1. MnCo2Ga4 (space group P4/mmm): r²SCAN (remark: metallic, and in good metals electrons carry most of the heat) bulk-to-shear modulus ratio 1.65, longitudinal wave speed c_L 5.04 km/s, transverse acoustic velocity 2.92 km/s, average acoustic velocity 3.24 km/s, T_Debye 403 K, κ_min 1.1 W/m·K
2. AlLaMg (space group P-62m): r²SCAN (remark: metallic, and in good metals electrons carry most of the heat) bulk-to-shear modulus ratio 1.41, longitudinal wave speed c_L 4.93 km/s, transverse acoustic velocity 2.98 km/s, average acoustic velocity 3.29 km/s, T_Debye 327 K, κ_min 0.68 W/m·K
3. CoO9Sr3Ti2 (space group P-3m1): r2SCAN+U bulk-to-shear modulus ratio 1.59, longitudinal wave speed c_L 7.91 km/s, transverse acoustic velocity 4.63 km/s, average acoustic velocity 5.13 km/s, T_Debye 677 K, κ_min 1.9 W/m·K
4. AlTi2Zr (space group Cmcm): r²SCAN (remark: metallic, and in good metals electrons carry most of the heat) bulk-to-shear modulus ratio 1.91, longitudinal wave speed c_L 6.00 km/s, transverse acoustic velocity 3.33 km/s, average acoustic velocity 3.71 km/s, T_Debye 420 K, κ_min 1.0 W/m·K